Computed values

Task: estimate the r2SCAN+U result for WFeBa2O6 in Immm.
Answer: total magnetic moment per formula unit 0.00 μB